Computed values

## Zn3WO6 [R3]
an optimally tuned hybrid (PBE-based) results
optimally tuned short-range exact-exchange fraction: 24.6 %
Wannier spread Ω of the orbital used for tuning: 1.02 Å²

## LiAlSiSe4 [I222]
r2SCAN+rVV10, for one domain at 0 K results
magnitude of the longitudinal piezoelectric coefficient d33 along c: 0.0 pC/N

## BiCu3S3 [P212121]
r2SCAN+rVV10 results
crystallographic density Dx: 6.33 g/cm^3
E_hull (compound itself excluded from the hull): 16 meV/atom
atomisation energy per atom: 3.74 eV/atom
experimental value: density = 6.19 g/cm³ (wittichenite, calculated from X-ray cell)

## L12 Mg3Sn
PBE results
heat of formation: -0.14 eV/atom